We ran GGA-PBEsol on Pb2SnS2Se (I4/mmm, tetragonal) and found that its lowest optical phonon at the zone centre (negative if imaginary) is 33.24 cm⁻¹.
We ran r²SCAN on TiTaNb2 (P4mm) and found that its lowest optical phonon at the zone centre (negative if imaginary) is 90.67 cm⁻¹.